DFT results

r2SCAN gives MAB phase Mo2AlB2 a total spin moment of 0.00 μB per formula unit.
r2SCAN gives Ca2NdFeO6 in #7 (remark: 4f moments left out) a total spin moment of 0.00 μB per formula unit.
r2SCAN predicts that MgMn2S4 in #74 has a total spin moment of 0.00 μB per formula unit.
PBE gives Mg2Ni6B in Fm-3m a total spin moment of 0.00 μB per formula unit.
r2SCAN gives Cs2PdIrO4 in #38 a total spin moment of 0.00 μB per formula unit.
r2SCAN gives Zr4SnC2 in #63 a total spin moment of 0.00 μB per formula unit.
r2SCAN gives Ac4CuO7 in C2/m a total spin moment of 0.00 μB per formula unit.
r2SCAN predicts that BAsO3 in R3c has a total spin moment of 0.00 μB per formula unit.
r2SCAN gives LaAg2Al2 in P4/nmm a total spin moment of 0.00 μB per formula unit.
MVS predicts that Cr2Se2ClI in #25 has a total spin moment of 6.00 μB per formula unit.
PBEsol+SOC predicts that PuSb in Fm-3m (remark: other calculations of this phase find no net moment) has a total spin moment of 4.66 μB per formula unit.
PBE+U gives Fe2Tc2O7 in I41/amd a total spin moment of 0.00 μB per formula unit.